First-principles data

ordered AlSb0.5P0.5 (P-4m2) by r²SCAN+rVV10 → shortest Al–P distance 2.42 Å, shortest Al–Sb distance 2.61 Å
AuCu3Al2 (I41/amd), (001) slab, film thickness 23.0 Å by BEEF-vdW → computed electronic band gap 0.00 eV
Ba4PdO6 (R-3c), at a temperature of 600 K by r²SCAN → Λ_median of heat-carrying phonons 9.1 nm, median velocity of the phonons responsible for heat conduction 2.1 km/s, κ-weighted median phonon relaxation time 4.2 ps
CsNdZnTe3 (Cmcm) by r²SCAN+rVV10 → mean force-constant self-term for Cs 25 N/m, mean force-constant self-term for Nd 97 N/m, mean force-constant self-term for Zn 66 N/m, mean force-constant self-term for Te 82 N/m
HfTaC2 (R-3m) by r²SCAN → wavelength at the reflectance minimum 550 nm, R at the reflectance dip 24 %
BiSbS3 (C2/m) by r²SCAN+rVV10 shifted to the HSE06 gap → computed E_onset − Eg 0.28 eV, photon energy hν at the 10 per micron onset of direct absorption 1.86 eV, α at 589 nm (direct transitions only) 26 per μm, η_max of an ideal 0.5 μm thick solar cell (direct transitions only) 24.3 %
SrLaNi10 (Pmmm) by r²SCAN → electronic DOS at the Fermi energy 0.72 per eV per atom
Cs3HI2 (P-3m1) by r²SCAN+rVV10 shifted to the HSE06 gap → RI (long-wavelength limit) 1.71, electronic part of the relative permittivity (εel) 2.91, refractive index at 589 nm 1.75, optical anisotropy Δn in the long-wavelength limit 0.018, birefringence at 589 nm 0.021, Abbe's number 24
SrCaZnSb2 (Cmc21) by r²SCAN+rVV10 shifted to the HSE06 gap → computed E_onset − Eg 0.36 eV, photon energy hν at the 10 per micron onset of direct absorption 2.25 eV, α at 589 nm (direct transitions only) 5.6 per μm, η_max of an ideal 0.5 μm thick solar cell (direct transitions only) 13.0 %
Ba5V2O4S8 (Cmce) by HSE06 → computed Eg (direct) 2.15 eV, bandgap calculated with spin–orbit coupling (SOC) 2.13 eV
PuZnPO (R-3m) by HSE06 → computed electronic band gap 1.55 eV
GeSi2O6 (C2/c) by r²SCAN → formation enthalpy -2.59 eV per atom
Fm-3m Au(110) on Ia-3 Sc2O3(110) by r²SCAN+rVV10 → smallest cross-interface atomic separation 2.23 Å, interface dipole potential step ΔV 1.49 eV
YCoIrGe2 (I-4m2), 193Ir Mössbauer spectrum by r²SCAN → Ir isomer shift δ (vs. Ir metal) -0.15 mm/s
ZrNbRe2 (P4/mmm), +1.12% shear strain between [100] and [001] by PBEsol → lowest optical phonon frequency at Γ (imaginary shown as negative) 126.3 cm^-1
MoSi2 (Pnma) by r²SCAN → electric field gradient Vzz at Mo -7.27 ×10²¹ V/m², EFG asymmetry (Mo) 0.32, magnitude of e²qQ/h at the Mo site 3.87 MHz, highest pure quadrupole resonance frequency of molybdenum 1.14 MHz
Ba2TiS4 (Pnma) by G0W0 with the Bethe-Salpeter equation (from r²SCAN) → computed G0W0+BSE optical gap 3.20 eV, lowest direct excitonic transition energy from G₀W₀ and the Bethe–Salpeter equation 3.20 eV, computed electron–hole binding energy counted in the optical gap E_opt 0.39 eV
C28H28Br2N4O10Zn (P-1) by r²SCAN+rVV10 → mean Bader charge on nitrogen atoms -1.31 e, mean Bader charge on hydrogen atoms 0.23 e, mean Bader charge on zinc atoms 1.39 e, mean Bader charge on carbon atoms 0.36 e, mean Bader charge on oxygen atoms -1.25 e, mean Bader charge on bromine atoms -0.10 e
Y2HfS5 (Cmcm) by HSE06 → computed Eg (direct) 2.99 eV, bandgap calculated with spin–orbit coupling (SOC) 2.71 eV, computed min. direct gap (incl. SOC) 2.98 eV
CuCdAlTe3 (Cm), Al monovacancy (V_Al), under the most favorable growth conditions for the defect by r²SCAN+rVV10 with HSE06 band edges → formation energy ΔEf with the Fermi level at the center of the bandgap 0.69 eV
LaPt2Cu3 (Cmmm) by r²SCAN → ħω_p (intraband, unscreened) 4.49 eV, smallest eigenvalue of the unscreened plasma frequency tensor 3.42 eV, first (lowest) plasmon energy 23.15 eV, Q_LSP (−ε′/ε″) at 633 nm 0.16, fraction of incident sunlight absorbed by an opaque specimen 39 %, visible light transmittance of a 10 nm film 21 %
P63/mmc Cr2AlC(0001) on F-43m GaSb(110) by r²SCAN+rVV10 (remark: this method failed a lab check: work of separation) → work of separation per unit area 2.80 J m-2
Cu2TiTe3 (C2/m) by r²SCAN+rVV10 → hyperbolic window width ΔE 0.00 eV, CIELAB chroma 0.0, CIELAB lightness 71, CIE a* 0.00, CIELAB b* 0.0, solar absorption efficiency of a flat surface 58 %
SrTeS3 (P21/m) by r²SCAN+rVV10 shifted to the HSE06 gap → RI (long-wavelength limit) 3.27, electronic part of the relative permittivity (εel) 10.7, refractive index at 589 nm 4.18, optical anisotropy Δn in the long-wavelength limit 0.636, birefringence at 589 nm 1.565, photon energy hν at the 1 per micron onset of direct absorption 1.19 eV